Formula & Symmetry & Functional & Remark & Result \\
\hline
tetragonal Ca$_{2}$MgNBi & P4/mmm, No. 123 & r2SCAN0+SOC & - & cell volume per atom 21.0 Å³/atom \\
film of tetragonal Pd$_{4}$S(110) on orthorhombic Si$_{2}$N$_{2}$O(100) & - & r2SCAN+rVV10 with HSE06 band edges & this method failed a lab check: a barrier's change between two metals on one substrate & Φ$_{Bn}$ 4.22 eV; Φ$_{Bp}$ 2.43 eV \\
CN$_2$Nb$_3$W & Imm2 & DFT (PBEsol) & - & electron-phonon resistivity at 300 K 29.9 micro-ohm cm \\
Rh(001) deposited on ZnO(10−10) (wurtzite structure) & - & r2SCAN+rVV10 & this method failed a lab check: a work of adhesion's change between two substrates & reversible work per unit area to separate the interface into two free surfaces 2.24 J/m^2; metal–substrate work of adhesion W$_{a}$ (not exceeding 2σ_metal) 2.24 J/m^2; contact angle (CA) 106 ° \\